DFT results

When a Ti substitutional on Ta in lithiowodginite (LiTa3O8) (site 8f at 0.24 0.09 0.75) is calculated with r²SCAN with HSE06 band edges, the unpaired electrons (charge +2) is 1, the unpaired electrons (charge +1) is 0.00, the unpaired electrons (charge -1) is 0.00 and the unpaired electrons (charge -2) is 1.
We ran PET-OMat-S (machine-learned potential) on a Mg2Rh(10-10) slab in P-62m, no. 189 (19.4 Å film) and found that its surface energy is 1.07 J/m².
When zinc molybdenum oxide in C2/c, no. 15 is calculated with r²SCAN and r²SCAN+rVV10, the electronic permittivity is 4.64, the ionic permittivity is 10.5, the refractive index is 2.15, the birefringence is 0.376, the reflectance below the gap is 0.134 and the electronic polarisability is 9.17 Å³ per formula unit.
When CuPd3Se6 in R3, no. 146 is calculated with r2SCAN, the bulk modulus is 96 GPa.
We ran r2SCAN on Y3Ni2 in Cmmm, no. 65 and found that its electrons per atom (filled shells, Y 4d) is 2.1, its band centre from the Fermi level (filled shells, Y 4d) is -1.66 eV, its electrons per atom (filled shells, Ni 3d) is 8.9 and its band centre from the Fermi level (filled shells, Ni 3d) is -1.87 eV.
We ran r²SCAN+SOC on Y4C3 in I-43d, no. 220 (remark: The undoped crystal's own electrons and holes change the coefficient by 10 μV/K or more up to 10¹⁸ per cm³ at 900 K, and the second set's often at heavier doping and lower temperature too. Those values hang on the gap, and on giving electrons and holes the same relaxation time. r2SCAN usually makes a gap too narrow. HSE06 gives these bands a gap of 1.13 eV) and found that its undoped Seebeck coefficient (600 K) is 126 μV/K and its undoped Seebeck coefficient (900 K) is 142 μV/K.
We ran r2SCAN on In4As3P in P-43m and found that its band edge's slope at 300 K (valence edge at a fixed lattice) is 0.12 meV/K, its band edge's zero point shift (valence edge at a fixed lattice) is 17 meV and its band edge's shift at 300 K (valence edge at a fixed lattice) is 45 meV.
We ran r²SCAN+U on Rb3Cd2NiF9 in P-3m1 and found that its mean electron mass is 0.48 electron masses.
When NiRh6Pt in P4/mmm, no. 123 is calculated with r2SCAN, the site moments (Ni) is 1.08 μB and the site moments (Pt) is 0.30 μB.
When LiAl2AsSe2 in I-4m2 is calculated with r²SCAN+rVV10, the volume is 22.7 Å³ per atom.
We ran r²SCAN shifted to the HSE06 gap on RbWSbO6 in Ima2, no. 46 and found that its onset of direct absorption at 1 per μm is 4.65 eV, its computed onset above band gap is 0.25 eV, its onset of direct absorption at 10 per μm is 4.85 eV, its direct absorption at 589 nm is 0.00 per μm and its efficiency of an ideal solar cell 0.5 μm thick by direct absorption is 0.0 %.
When a-HfYSiOx (Hf:Y:Si = 49:33:18) is calculated with r2SCAN (remark: a learned potential made the glass), the static dielectric constant is 15.701.
When CuAgIn in Ima2, no. 46 is calculated with r2SCAN, the volume is 17.2 Å³ per atom.
We ran r²SCAN+rVV10 on a-LaO (atomic ratio La:O = 40:60) (remark: a learned potential made the glass) and found that its density is 6.20 g/cm³.
When MoFe3Au3ZnSn in P4mm is calculated with r2SCAN, the energy of formation is 0.01 eV per atom.
When Mo6Co6C in Fd-3m is calculated with r2SCAN, the elastic constant (C11) is 426 GPa, the elastic constant (C12) is 181 GPa and the elastic constant (C44) is 85.0 GPa.
When an O vacancy defect in Ba3GeO5 in I4/mcm, no. 140 (site 4c at 0 0 0, in the growth that favours it most) is calculated with r²SCAN with HSE06 band edges (remark: further charges may be stable; The perfect crystal gains by a distortion that a defect or a carrier set off in another calculation, so it is probably unstable at 0 K, and these numbers are for the undistorted form), the formation energy with Fermi level at valence band top (charge +2) is -4.26 eV, the formation energy with Fermi level at valence band top (charge +1) is -1.52 eV and the formation energy with Fermi level at valence band top (charge 0) is 2.43 eV.
When In5GaAlN7 in R3m, no. 160 (-1.5% uniaxial strain along [0001], other dimensions held) is calculated with PBEsol, the mean electron mass is 0.12 electron masses.
We ran r2SCAN on Ca2IrCu3Ge4 in P-4m2, no. 115 and found that its field gradient Vzz (Ca) is -0.50 ×10²¹ V/m², its field gradient's asymmetry (Ca) is 0.28, its quadrupole coupling size (Ca) is 0.488 MHz and its highest NQR line (Ca) is 0.104 MHz.
When a two-dimensional structure of PtSSe in R-3m, no. 166 (1 layer) is calculated with r²SCAN+D3(BJ), the cleavage energy is 0.43 J/m².
When spinel AgInCr4S8 is calculated with r2SCAN, the net moment is 0.86 μB per atom.
We ran HSE06 on NaLi4TaO5 in C2/m and found that its computed least direct gap is 5.44 eV, its computed band gap with spin-orbit coupling is 5.29 eV and its computed least direct gap with spin-orbit coupling is 5.34 eV.
We ran r²SCAN and HSE06 on Cu3VO6 in Cmc21 and found that its highest polar longitudinal frequency is 985 cm-1.
When KPb2(CO3)2F in P6_3/mmc, no. 194 is calculated with r²SCAN shifted to the HSE06 gap+SOC, the refractive index at long wavelengths is 1.91, the electronic permittivity is 3.67, the refractive index at 589 nm is 1.96, the birefringence at long wavelengths is 0.224, the birefringence at 589 nm is 0.247 and the Abbe number is 26.
We ran MACE-MPA-0 (machine-learned potential) on In4SbAsBi2 in I-4, no. 82 and found that its shear modulus (Hill average) is 13.35 GPa, its Young's modulus (Hill average) is 35.87 GPa, its elastic constant C11 is 49.11 GPa, its elastic constant C12 is 33.10 GPa, its elastic constant C13 is 32.99 GPa and its elastic constant C33 is 47.73 GPa.
We ran r²SCAN+rVV10 with HSE06 band edges on cubic HfO2(111) with a trigonal La2O3(0001) overlayer and found that its valence offset (film less substrate) is 0.990 eV and its conduction offset (film less substrate) is 0.832 eV.
When YNb2O6 in C2/m, no. 12 is calculated with HISS, the density of states within about 0.2 eV of the Fermi level is 0.273 states/eV per atom.
When the O 1s core level of Ge(SeO3)2 in P2_1/c, no. 14 (reference: IrO2, in space group 136) is calculated with r2SCAN, the binding energy from the valence band top is 528.96 eV, the binding energy shift is -1.04 eV, the initial state part of the shift is -2.94 eV and the screening part of the shift is 1.90 eV.
When W3Te2Se4 in P-6m2 is calculated with r²SCAN+rVV10 (remark: without LO-TO splitting), the top optical phonon is 302 cm⁻¹.
When copper(II) chromite in I4_1/amd, no. 141 is calculated with HSE06, the energy of formation is -1.89 eV per atom. Measurements on CuCr2O4 (I41/amd) find a formation enthalpy of -1293.3 kJ/mol (tetragonal, 298 K).
When C14H14Br2N6O in P-1 is calculated with r²SCAN+rVV10, the volume is 10.7 Å³ per atom.
When NiCrTe4 in C2/m, no. 12 is calculated with r²SCAN+rVV10, the layer work function is 5.15 eV, the layer thickness between outermost nuclei is 3.18 Å, the layer strain when freed is -4.3 %, the layer spacing in the crystal is 5.75 Å and the shortest contact between layers is 3.63 Å.